Calculated properties

Compound & Symmetry & Case & Method & Remark & Result \\
\hline
ZrY$_2$CaO$_6$ & R3 & O vacancy, site 9b at 0.06 0.67 0.27 & r2SCAN with HSE06 band edges & further charges may be stable & number of unpaired electrons in the +2 charge state 0.00; number of unpaired electrons in the +1 charge state 1; number of unpaired electrons in the 0 charge state 0.00; number of unpaired electrons in the -1 charge state 1 \\
cubic Y2O3 & Ia-3 & Na on Y's site, site 8a at 0 0 0 & r2SCAN with HSE06 band edges & further charges may be stable & number of unpaired electrons in the 0 charge state 0.00; number of unpaired electrons in the -1 charge state 1; number of unpaired electrons in the -2 charge state 0.00 \\
RbZnBe3F9 & P-6c2 & interstitial Be & r2SCAN with HSE06 band edges & further charges may be stable & number of unpaired electrons in the +2 charge state 0.00; number of unpaired electrons in the +1 charge state 1; number of unpaired electrons in the 0 charge state 0.00 \\
InPS$_4$ & I$\bar{4}$ & S self-interstitial & r2SCAN with HSE06 band edges & - & number of unpaired electrons in the +2 charge state 0.00; number of unpaired electrons in the +1 charge state 1; number of unpaired electrons in the 0 charge state 0.00; number of unpaired electrons in the -2 charge state 0.00 \\
wurtzite beryllium telluride & - & Te vacancy & r2SCAN with HSE06 band edges & further charges may be stable & number of unpaired electrons in the +2 charge state 0.00; number of unpaired electrons in the +1 charge state 1; number of unpaired electrons in the 0 charge state 0.00; number of unpaired electrons in the -2 charge state 0.00 \\
CdCsAsSe$_3$ & P2$_1$/c & vanadium incorporated on the As sublattice & r2SCAN+rVV10 with HSE06 band edges & - & number of unpaired electrons in the +2 charge state 0.00; number of unpaired electrons in the +1 charge state 1; number of unpaired electrons in the 0 charge state 2; number of unpaired electrons in the -2 charge state 2 \\
Pd$_5$Sr$_6$O$_{15}$ & C2 & F incorporated on the O sublattice, site 4c at 0.14 0.85 0.85 & r2SCAN with HSE06 band edges & - & number of unpaired electrons in the +1 charge state 0.00; number of unpaired electrons in the 0 charge state 1; number of unpaired electrons in the -1 charge state 0.00 \\
ScF$_3$ (scandium(III) fluoride) & Pm$\bar{3}$m & Zr incorporated on the Sc sublattice & r2SCAN with HSE06 band edges & - & number of unpaired electrons in the +1 charge state 0.00; number of unpaired electrons in the 0 charge state 1 \\
GaAg$_2$BSe$_4$ & I$\bar{4}$ & Se vacancy & r2SCAN with HSE06 band edges & - & number of unpaired electrons in the +2 charge state 0.00; number of unpaired electrons in the 0 charge state 0.00; number of unpaired electrons in the -1 charge state 1; number of unpaired electrons in the -2 charge state 0.00 \\
HfO2 & Pca21 & interstitial O & r2SCAN with HSE06 band edges & - & number of unpaired electrons in the +2 charge state 0.00; number of unpaired electrons in the +1 charge state 1; number of unpaired electrons in the 0 charge state 0.00; number of unpaired electrons in the -2 charge state 0.00 \\
Ca$_3$SrTe$_4$ & Cmmm & Li incorporated on the Sr sublattice & r2SCAN+rVV10 with HSE06 band edges & further charges may be stable & number of unpaired electrons in the 0 charge state 1; number of unpaired electrons in the -1 charge state 0.00 \\
AgZn2GaO4 & I-42m & Ga vacancy & r2SCAN with HSE06 band edges & further charges may be stable & number of unpaired electrons in the -1 charge state 2 \\
half-Heusler GaPtTa & - & Ga vacancy & r2SCAN with HSE06 band edges & further charges may be stable & number of unpaired electrons in the +1 charge state 0.00; number of unpaired electrons in the 0 charge state 1; number of unpaired electrons in the -1 charge state 2; number of unpaired electrons in the -2 charge state 1; number of unpaired electrons in the -3 charge state 0.00 \\
Wadsley–Roth VNb$_9$O$_{25}$ & - & Nb vacancy, site 8g at 0.12 0.68 0.99 & r2SCAN with HSE06 band edges & By its imaginary polar vibration the perfect crystal would distort at 0 K, and these numbers are for the undistorted form & number of unpaired electrons in the +2 charge state 1; number of unpaired electrons in the -1 charge state 2; number of unpaired electrons in the -5 charge state 0.00 \\
alpha-cristobalite GeO2 & P41212 & Sb on Ge's site & r2SCAN with HSE06 band edges & - & number of unpaired electrons in the +1 charge state 0.00; number of unpaired electrons in the 0 charge state 1; number of unpaired electrons in the -1 charge state 0.00 \\
tetragonal arsenic anhydride & - & As vacancy, site 4a at 0.1 0.1 0 & r2SCAN with HSE06 band edges & - & number of unpaired electrons in the +3 charge state 0.00; number of unpaired electrons in the +2 charge state 1; number of unpaired electrons in the +1 charge state 0.00; number of unpaired electrons in the 0 charge state 1; number of unpaired electrons in the -1 charge state 0.00; number of unpaired electrons in the -3 charge state 0.00 \\